Formula & Symmetry & Method & H–O nearest-neighbor distance [Å] & H–C nearest-neighbor distance [Å] & C–O nearest-neighbor distance [Å] & Ni–O nearest-neighbor distance [Å] \\
\hline
nickel(II) formate dihydrate & P2$_{1}$/c, no. 14 & r²SCAN+U+rVV10 & 0.98 & 1.10 & 1.26 & 2.02 \\